DFT results

| formula | space group | theory | remark | total spin moment per formula unit [μB] |
|---|---|---|---|---|
| α-MnMoO4 | C2/m | revPBE | in its own antiferromagnetic order | 0.00 |
| CaY2Co2 | P-6m2 | r2SCAN meta-GGA | - | 0.00 |
| SrCu2SbF8 | P-1 | TM | another spin order may be lower | 1.00 |
| TaNb4Pb | Pmmn | r2SCAN meta-GGA | - | 0.00 |
| TiAu2 | I4/mmm | rev-vdW-DF2 | in its own antiferromagnetic order | 0.00 |
| Dy2NiO4 | Pbam | r²SCAN+U | 4f moments left out | 0.00 |
| Bi2O2S | C2/m | r²SCAN+rVV10 | - | 0.00 |
| Sr4ON2 | Cmc2_1 | r2SCAN meta-GGA | - | 0.00 |
| MgTi3N4 | Cmmm | r2SCAN meta-GGA | - | 0.00 |
| HfTa3C4 | Pm-3m | r2SCAN meta-GGA | - | 0.00 |
| BaSi3 | P6_3/mmc | r2SCAN meta-GGA | - | 0.00 |
| sarcopside-type Ni3(PO4)2 | - | r²SCAN+rVV10 | - | 0.00 |
| SrZnSn2O6 | R3 | HSE06 hybrid DFT | - | 0.00 |
| SnP2O7 | P2_12_12_1 | r²SCAN+rVV10 | - | 0.00 |
| Hf2(CN2)N2 | P-3m1 | HSE06 hybrid DFT | - | 0.00 |
| O2F | Cm | r²SCAN+rVV10 | - | 0.00 |